{"formula": "DyPd2In", "sg": "Fm-3m", "xc": "DFT-PBE", "bulk modulus B [GPa]": 104}